Simulation summary

Calculations on Ta2Rh9Cu (space group P4/mmm, tetragonal) with r²SCAN yield an energy above the convex hull of 27 meV/atom, an E_coh of 6.14 eV per atom, a total DOS at the Fermi energy of 0.86 per eV per atom, an unrenormalized Sommerfeld coefficient γ0 of 24.4 mJ/(mol K²), a mass per unit volume of 13.27 g/cm^3 and a formation enthalpy with spin-orbit coupling of -0.405 eV per atom.
With a learned potential, harmonic, on a structure that the potential relaxed and DFT didn't, we obtain for AlTiNbO6 (space group Pc, monoclinic) a first phononic band gap edge ratio from a machine-learned interatomic potential (upper/lower, 1 when there is no gap) of 1.02, a zero-point vibrational energy (ZPVE) from a machine-learning interatomic potential of 78.4 meV/atom and a vibrational entropy at 298 K by a learned potential of 134.1 J/(mol K).